Calculated properties

| Compound | Symmetry | Case | experimental value | Theory | Remark | Result |
|---|---|---|---|---|---|---|
| BaSr2Tl3S3Cl3 | Cm | +2% biaxial strain in the (001) plane, other dimensions held | - | M06-2X | - | calculated smallest direct gap 5.250 eV |
| Co2Cu | I4/mmm | - | - | AM05 | doubtful: it includes the strain energy of another functional's geometry | formation energy 0.12 eV/atom |
| AgGa6Al2 | P-6m2 | - | - | DFT-r2SCAN | - | volume 17.3 Å³/atom |
| CdIn7Ga2ON9 | P1 | - | - | DFT-r2SCAN | - | formation energy -0.29 eV/atom |
| Eu2SiS4 | P21 | - | Eu2SiS4 (monoclinic, P21/m): density = 4.563 g/cm³ (100 K, calculated from X-ray cell) | DFT-r2SCAN | - | energy above hull 0.0 meV/atom; cohesive energy 4.75 eV/atom; density 4.58 g/cm³ |
| Ca3Al2Si3O12 | Ia-3d | La_Ca, under the most favorable growth conditions for the defect | - | r2SCAN with HSE06 band edges | further charges may be stable | formation energy with Fermi level at valence band top (charge +1) -3.50 eV |
| iridium (001) deposited on zirconium silicate (100) | - | - | - | r2SCAN+rVV10 with HSE06 band edges | - | electron barrier 2.47 eV |
| Ca5AuSn4 | P4/mmm | - | - | DFT-r2SCAN | - | states at the Fermi level per eV per atom of its element (Ca 3d) 0.26; states at the Fermi level per eV per atom of its element (Au 5d) 0.034; states at the Fermi level per eV per atom of its element (Sn 5s) 0.050; states at the Fermi level per eV per atom of its element (Sn 5p) 0.40 |